compound; symmetry; system; method; volume [Å³ per atom]
Ge2N4Si; Imma; -0.75% (001) biaxial strain; DFT (r2SCAN); 9.2
Sr2PdCu2; C2/c; -; DFT (r2SCAN); 22.9
AsBGeO6; Cc; -; DFT (r2SCAN); 11.3
As2InLi3O8; C2/m; -; DFT (r2SCAN); 11.0
Mg-Au-Zn compound MgAuZn2; I-4m2; -; DFT (PBEsol); 15.7
lithium thallium molybdenum chloride LiTlMoCl6; C2; -; r2SCAN+U+rVV10; 26.8
Cl2I4In2Zr; C2/m; -; r2SCAN+rVV10; 34.9
MgHf2CoNi2Sb3; I-4m2; -; DFT (r2SCAN); 18.4
magnesium copper silicide MgCuSi; P4/nmm; -; DFT (r2SCAN); 15.7
indium gallium aluminum arsenide In2Ga2AlAs5; Imm2; -; MACE-MPA-0+D3(BJ) (machine-learned potential); 25.1
Zr8C3N2; R-3m; -; DFT (r2SCAN); 15.5
lanthanum scandium titanium oxide LaScTi2O6; R3; -; DFT (PBEsol); 11.8
LaOPPt; P4/nmm; -; DFT (r2SCAN); 18.1
iron hafnium silicide FeHf2Si2; Immm; -; SevenNet-0 (machine-learned potential); 15.7
C7H11NO8Sr; P-1; -; r2SCAN+rVV10; 9.1
C8H6Se2; P21/c; under 3 GPa; PET-OMat-S+D3(BJ) (machine-learned potential); 10.3